DFT results

BaAu2Sn (R-3m) | MACE-MPA-0 (machine-learned potential) | volume of the conventional unit cell (hexagonal axes) 348.1 Å³ | number of formula units Z 3
rocksalt SnTe | PET-OMat-S (machine-learned potential) | volume of the unit cell (Z = 4) 262.7 Å³